First-principles data

In₂La₂Ge in Cmcm, No. 63 was studied in r2SCAN, where its La 5d PDOS at E_F (states/eV/La atom) equals 0.72, its La 4f PDOS at E_F (states/eV/La atom) equals 0.065, its In 5s PDOS at E_F (states/eV/In atom) equals 0.021, its In 5p PDOS at E_F (states/eV/In atom) equals 0.22, its Ge 4s PDOS at E_F (states/eV/Ge atom) equals 0.005 and its Ge 4p PDOS at E_F (states/eV/Ge atom) equals 0.12. Ga₄Rh₄Ca₃ in I4̄3m, No. 217 was studied in r2SCAN, where its Ca 3d PDOS at E_F (states/eV/Ca atom) equals 0.17, its Rh 4d PDOS at E_F (states/eV/Rh atom) equals 0.29, its Ga 4s PDOS at E_F (states/eV/Ga atom) equals 0.029 and its Ga 4p PDOS at E_F (states/eV/Ga atom) equals 0.31. Within r2SCAN, Ti5CuSn3 in P63/mcm is found to have a Ti 3d PDOS at E_F (states/eV/Ti atom) of 0.98, a Cu 3d PDOS at E_F (states/eV/Cu atom) of 0.15, a Sn 5s PDOS at E_F (states/eV/Sn atom) of 0.007 and a Sn 5p PDOS at E_F (states/eV/Sn atom) of 0.079. FeY₂B in R3m, No. 160 was studied in r²SCAN+rVV10, where its Y 4d PDOS at E_F (states/eV/Y atom) equals 0.60, its Fe 3d PDOS at E_F (states/eV/Fe atom) equals 0.51 and its B 2p PDOS at E_F (states/eV/B atom) equals 0.36. Within r2SCAN, Rh₅FeMn₄ in P4/mmm, No. 123 is found to have a Mn 3d PDOS at E_F (states/eV/Mn atom) of 0.51, a Fe 3d PDOS at E_F (states/eV/Fe atom) of 0.10 and a Rh 4d PDOS at E_F (states/eV/Rh atom) of 0.64. Within r2SCAN, Ni₂LaSi in R3̄m, No. 166 is found to have a La 5d PDOS at E_F (states/eV/La atom) of 0.68, a La 4f PDOS at E_F (states/eV/La atom) of 0.065, a Ni 3d PDOS at E_F (states/eV/Ni atom) of 0.44 and a Si 3p PDOS at E_F (states/eV/Si atom) of 0.36. CuGaAl in P4/nmm was studied in r2SCAN, where its Cu 3d PDOS at E_F (states/eV/Cu atom) equals 0.066, its Ga 4s PDOS at E_F (states/eV/Ga atom) equals 0.068, its Ga 4p PDOS at E_F (states/eV/Ga atom) equals 0.29 and its Al 3p PDOS at E_F (states/eV/Al atom) equals 0.30. Pt₃Ni in Pmmm, No. 47 was studied in r2SCAN, where its Ni 3d PDOS at E_F (states/eV/Ni atom) equals 1.35 and its Pt 5d PDOS at E_F (states/eV/Pt atom) equals 0.84.